Simulation summary

Boltzmann equation in r2SCAN+rVV10 run on orthorhombic Y3InTe2 (No. 71) finished: off-diagonal share of the lattice thermal conductivity at room temperature from r2SCAN Boltzmann transport = 1.78 %, average relative linewidth ⟨Γ/ω⟩ at room temperature from the r2SCAN phonon Boltzmann equation = 0.62 %
r2SCAN+rVV10 run on amorphous SnO2–Al2O3–WO3 (66.3 mol% SnO2, 12.4 mol% Al2O3, 21.3 mol% WO3) (remark: a learned potential made the glass) finished: density = 6.03 g/cm^3
r2SCAN+rVV10 run on monoclinic As2Te3(001) covered by rhombohedral CaPtF6(01-12) finished: work per unit area to separate the interface into two free surfaces = 0.190 J/m^2, smallest cross-interface atomic separation = 2.71 angstrom, interface dipole potential step ΔV = 0.514 eV
GGA-PBEsol run on cubic Nb3Mo13 (No. 221), Re_Mo (site 3 of 4), on 1 of 26 sublattice sites finished: density of states within about 0.4 eV of the Fermi energy = 0.510 states/eV per atom
r2SCAN+rVV10 run on monoclinic Cu2Al2Te3Se (No. 5) finished: energy above the ground-state hull = 13 meV per atom, cohesive energy per atom = 3.72 eV/atom, density = 5.23 g/cm^3, formation energy with SOC = -0.461 eV/atom
r2SCAN+D4 run on hexagonal RbAcSe2 (No. 194) finished: wavenumber of the lowest-lying optical phonon at the Brillouin zone centre (negative if imaginary) = 26.71 1/cm, one-third of the trace of the high-frequency dielectric tensor = 4.436, n_∞ (orientational average) = 2.106, refractive index difference n_e − n_o = -0.208
r²SCAN run on Mg5Ir2AgIn2 (P4/mbm) finished: bulk resistivity times mean free path along the axis where the product is largest = 35.2 ×10⁻¹⁶ Ω m²
r2SCAN+rVV10 run on orthorhombic Cs2Se2S (No. 36) finished: minimum selenium–sulfur bond distance d_min = 2.25 angstrom, minimum cesium–sulfur bond distance d_min = 3.46 angstrom
HISS+SOC run on monoclinic BaAg2GeS2Te2 (No. 5) finished: atomic volume = 28 Å3/atom
r²SCAN run on Na3U2VSe6 (C2/m) finished: E_VBM − E_VBM(opposite spin) = 1.81 eV, CBM offset between the two spin channels = 0.80 eV
r²SCAN run on hexagonal MoPt7 (No. 187) finished: density of states within about 0.2 eV of the Fermi energy = 1.186 states/eV per atom, Hill-averaged shear modulus G_H = 70.88 GPa, isotropic Young's modulus in the Voigt–Reuss–Hill (VRH) scheme = 195.9 GPa, elastic stiffness c11 = 411.1 GPa, elastic stiffness c12 = 215.9 GPa, elastic stiffness c13 = 212.7 GPa
r²SCAN run on orthorhombic Cd2ZnS3 (No. 44) finished: density = 4.59 g/cm^3, energy above the lowest-energy combination of other phases = 12 meV per atom, cohesive energy per atom = 2.93 eV/atom
HSE run on Tl3ErSe3 (P21/m) (remark: 4f levels left out) finished: computed E_g = 1.4 eV
r²SCAN run on CoAsS (P213) finished: minimum arsenic–sulfur bond distance d_min = 2.29 angstrom, minimum cobalt–sulfur bond distance d_min = 2.29 angstrom
r²SCAN run on YBi2TaO7 (Imma) finished: bulk modulus = 155 GPa
r2SCAN+rVV10 run on rhombohedral MgPdF6(11-20) covered by tetragonal GeO2(100) finished: work per unit area to separate the interface into two free surfaces = 0.53 J/m^2, smallest cross-interface atomic separation = 1.96 angstrom, interface dipole potential step ΔV = -0.19 eV
DFT-LDA run on orthorhombic Hf4Ni4BiSb3 (No. 42) finished: computed E_g = 0.0 eV
r2SCAN + spin-orbit coupling run on ZnNi(CN)4 (P42/mcm), holes (remark: The holes are so heavy that they may hop rather than move in bands, which the calculation assumes) finished: peak relaxation-time-normalized power factor at room temperature = 2.1 ×10¹⁰ W/(m K² s), peak relaxation-time-normalized power factor at 600 K = 1.2 ×10¹⁰ W/(m K² s), peak relaxation-time-normalized power factor at 900 K = 0.85 ×10¹⁰ W/(m K² s)
GLLB-SC run on chalcopyrite ZnSnP2 (I-42d), +1.6% biaxial strain in the (100) plane finished: computed E_g = 1.4 eV [experimental value: unstrained ZnSnP2 (I-42d): band gap 1.45 eV (298 K)]
r²SCAN run on orthorhombic Sr5LaAg6 (No. 71) finished: lanthanum electric field gradient (V_zz) = -1.69 ×10²¹ V/m², η_Q(La) = 0.39, La quadrupolar coupling magnitude = 8.43 MHz, highest pure quadrupole resonance frequency of lanthanum = 1.78 MHz
GGA-PBEsol run on pyrope garnet Mg3Al2Si3O12 finished: formation energy from the elements = -2.9 eV/atom [experimental value: formation enthalpy -6290.8 kJ/mol (pyrope, 298 K, calorimetric)]
r2SCAN+U run on Mg4W2O9 (C2/c) finished: square root of the a-axis mean-square displacement of Mg at 298 K = 0.074 angstrom, square root of the b-axis mean-square displacement of Mg at 298 K = 0.069 angstrom, square root of the c-axis mean-square displacement (MSD) of Mg at 298 K = 0.078 angstrom, square root of the a-axis mean-square displacement of W at 298 K = 0.055 angstrom, square root of the b-axis mean-square displacement of W at 298 K = 0.059 angstrom, square root of the c-axis mean-square displacement (MSD) of W at 298 K = 0.057 angstrom
r²SCAN run on HfTiO4 (P2/c), self-trapped electron finished: E_ST = 0.55 eV, E_c − E_t = 1.35 eV, lattice distortion energy = 0.80 eV, hopping barrier = 0.19 eV
r²SCAN run on trigonal RhPd2In6 (No. 164) finished: L* value = 81, a* = 7, color parameter b* = 5, chroma (C*_ab) = 9
r²SCAN run on monoclinic SbP5 (No. 11) finished: L* value = 76, a* = 0.00, color parameter b* = 1, chroma (C*_ab) = 1
B1WC run on rhombohedral ordered InP0.8As0.2 (No. 160) finished: computed smallest direct gap = 1.008 eV
r2SCAN0 run on NaMnF3 (Pnma) finished: computed E_g = 6.3 eV
r²SCAN run on triclinic Na2AgTlBr5Cl (No. 1) finished: ω_max(Γ) of the simulation cell = 183.6 1/cm, excess enthalpy over a mechanical mixture of R3 Na2AgTlCl6 and R3 Na2AgTlBr6 = 2.264 meV per atom
r2SCAN shifted to the HSE06 gap run on triclinic KAg2(SeO3)2 (No. 2) finished: refractive index at 46° from [001] at a wavelength of 589 nm = 1.46, refractive index at 589 nm in a direction 5° from the a axis = 1.78, refractive index at 589 nm in a direction 38° from the b axis = 2.50
HSE run on orthorhombic SnO (No. 57) finished: computed smallest direct gap = 2.44 eV, computed energy gap including spin-orbit interaction = 2.30 eV, computed spin-orbit-corrected direct band-gap energy = 2.43 eV [experimental value: SnO (P4/nmm): smallest direct gap 2.27 eV, band gap 0.7 eV]
HSE run on AgReBr6 (R-3) finished: computed band gap in one spin channel = 1.87 eV
GGA-PBEsol run on Ni2Cu2Al3 (I4mm), -2.4% biaxial strain in the (001) plane finished: atomic volume = 12 Å3/atom